Compound, Space group, Case, Functional, Volume [Å³ per atom]
La3Zn2Al, P4/mmm, -, DFT (r2SCAN), 26.9
rhombohedral CsMgH3, R-3m, -, DFT (r2SCAN), 16.6
tetragonal Ba2NiPtRu2Ge4, P-4m2, (001)-plane biaxial strain: +1.5%, DFT (PBEsol), 20.4
C11H20N2O, P21, -, r2SCAN+rVV10, 7.5
Pd13P2, P-1, -, DFT (r2SCAN), 15.2
tetragonal CdYPd5AsP, P4mm, -, DFT (PBEsol), 16.3
orthorhombic hafnium monoboride (HfB), Cmcm, -, HSEsol+SOC, 12.7
NaBiSnS3, P21/m, -, r2SCAN+rVV10, 25.1
rhombohedral Pt3Se8, R-3, -, vdW-DF2, 24.1
orthorhombic Y3Co, Pnma, -, DFT (r2SCAN), 26.4
monoclinic PtGaIrTeS2, P2_1, -, hybrid DFT (HSE06), 17.7
rhombohedral Mg5Se3S2, R-3m, -, DFT (r2SCAN), 19.3
rhombohedral La2NiPdO6, R-3, -, r2SCAN+U, 12.2
SnPb6Si, P3m1, -, optB88-vdW, 40.4
hexagonal Bi2Ta3S6, P6_3/mcm, -, DFT (r2SCAN), 22.7
monoclinic Ca5Mg, C2/m, -, DFT (r2SCAN), 39.4